r2SCAN meta-GGA gives Rh2AgZn3 [Cmmm, #65] (remark: metallic, and in good metals electrons carry most of the heat) a bulk modulus divided by modulus of rigidity of 2.29, a speed of sound (longitudinal) of 5.04 km/s, a transverse acoustic velocity of 2.65 km/s, an average speed of sound of 2.96 km/s, a θ_Debye of 367 K and a minimum lattice thermal conductivity of 1.0 W/m-K.
HSE06 hybrid DFT gives La2ZnInSe5 [Cmc21, #36] a calculated electronic band gap of 0.00 eV.
r²SCAN+rVV10 gives Ba2In2Bi3 [C2/m, #12] an orbital-resolved DOS at EF for Ba 5d (eV⁻¹ per Ba atom) of 0.11, an orbital-resolved DOS at EF for In 5s (eV⁻¹ per In atom) of 0.11, an orbital-resolved DOS at EF for In 5p (eV⁻¹ per In atom) of 0.10, an orbital-resolved DOS at EF for Bi 6s (eV⁻¹ per Bi atom) of 0.019 and an orbital-resolved DOS at EF for Bi 6p (eV⁻¹ per Bi atom) of 0.17.
rev-vdW-DF2 predicts that SnBrCl [Cmmm] (remark: without LO-TO splitting) has a highest-frequency Γ mode without LO–TO splitting of 207 cm-1.
DFT (PBEsol) gives AgAl2AsTe2 [I-4m2, #119] a cell volume per atom of 27.5 Å^3/atom.
r2SCAN meta-GGA gives Ba2Zn3AlGe4 [P-4m2, #115] an average Bader volume of Ba of 25.5 Å³, an average Bader volume of Zn of 16.8 Å³, an average Bader volume of Al of 12.1 Å³ and an average Bader volume of Ge of 26.2 Å³.
r²SCAN shifted to the HSE06 gap gives NaScB2O5 [P21/c, #14] a threshold energy for direct absorption of 1 per micrometer of 7.07 eV, a calculated onset–gap separation (E_onset − E_gap) of 0.06 eV, a threshold energy for direct absorption of 10 per micrometer of 7.16 eV, an optical absorption coefficient for vertical transitions at a wavelength of 589 nm of 0.00 per μm and an ideal PCE at 0.5 μm absorber thickness (direct transitions only) of 0.0 %.
HSE06+D3 predicts that LiInTe2 [I-42d, #122] (temperature: 300) has a phonon thermal conductivity in the direction of highest conductivity at 300 K from HSE06 Boltzmann transport calculations of 4.50 W/m-K, an average isotopically pure lattice thermal conductivity at 300 K (BTE, HSE06) of 3.97 W/m-K, a fraction of the scattering of heat-carrying phonons arising from four-phonon (4ph) processes in an HSE06 Boltzmann transport calculation at 300 K of 24.6 %, a κ-weighted median phonon MFP (HSE06, BTE, 300 K) of 84.7 nm, an aa component of the lattice thermal conductivity tensor at 300 K (phonon Boltzmann equation, DFT-HSE06) of 3.62 W/m-K and a HSE06-BTE κl ∥ b at 300 K of 3.62 W/m-K.